Calculated properties

HgTe (space group P42/mnm) by LDA → unit cell volume 281.8 Å³, number of formula units Z 4
ZrMoC (space group #157) by PBEsol → volume of the conventional unit cell (Z = 3) 126.4 Å³
RbLuCl₃ (space group #194) by HSEsol → unit-cell volume 283.0 Å³, number of formula units Z 2
MnRhIrGe (space group P4/nmm) by r²SCAN → unit cell volume (Z = 2) 111.0 Å³, volume per atom 13.88 Å³
K₂NbCl₆ (space group #164) by PBEsol → volume of the unit cell 232.3 Å³, number of atoms in the cell 9
Ti₂CO₂ (space group #8) by r2SCAN+rVV10 → volume of the unit cell (30 atoms) 325.8 Å³
Ru₅Ni₂Pt (space group #8) by MACE-MPA-0 (machine-learned potential) → volume of the unit cell 215.2 Å³, number of atoms in the cell 16
BiAsSe₂Te (space group #160) by PBE+D3(BJ) → cell volume (hexagonal axes) 399.5 Å³, number of atoms in the cell 15